[DFT-r2SCAN] Mg₈RuSn₂ (Immm): calculated band gap = 0.00 eV
[MACE-MPA-0 (machine-learned potential)] Ta8Ni (I4/mmm): formation energy = -0.03 eV per atom
[PBEsol + spin-orbit coupling] HfSb (P2₁3): plasma energy = 3.9 eV, root mean square Fermi speed = 0.55 ×10⁶ m/s, coupling weighted logarithmic mean phonon energy = 13 meV, coupling weighted root mean square phonon energy = 15 meV, lambda times mean square phonon energy = 58 meV², phonon energy below which half of lambda lies = 14 meV
[MS-B86bl] PtSSi, (100)-oriented film, roughly 9 Å in thickness, outermost S sites occupied by Te: electron affinity = 4.39 eV
[DFT-r2SCAN] AsO₇Sm₃ (P2₁/c): volume = 14.4 Å³ per atom
[mBEEF] CrNb₈ (I4/mmm): density of states within about 0.2 eV of the Fermi level = 1.357 states/eV per atom
[HSE06 + spin-orbit coupling] CaAl₄O₇ (CA2) (C2/c), electron carriers: Seebeck coefficient at 300 K (doping 1e+18 per cm³) = -392 μV/K, Seebeck coefficient at 300 K (doping 1e+19 per cm³) = -202 μV/K, Seebeck coefficient at 300 K (doping 1e+20 per cm³) = -62 μV/K
[DFT-r2SCAN] OTi₃ (P312): rms displacement along one axis at 0 K (Ti) = 0.040 Å, rms displacement along one axis at 0 K (O) = 0.052 Å